## FeBSe3 (space group Pmn21)
r²SCAN+rVV10 results
largest atomic magnetic moment: 2.80 μB
magnetisation μ0M: 0.00 T
lowest energy among non-FM spin configurations, referenced to FM: -173 meV per magnetic atom

## La2Ni4CuB4 (space group C2/m)
r2SCAN results
stiffness coefficient c46: -4.6 GPa

## Hf2Ir2Al (space group Immm)
r2SCAN results
interband ε2 at 0.5 eV: 42
interband ε2 at 0.75 eV: 47
interband ε2 at 1 eV: 33
interband ε2 at 1.25 eV: 23
interband ε2 at 1.5 eV: 19
interband ε2 at 2 eV: 12

## YCo2B6 (space group Immm)
r2SCAN results
Y-4d N(EF) per eV per Y atom: 0.13
Co-3d N(EF) per eV per Co atom: 0.68
B-2p N(EF) per eV per B atom: 0.13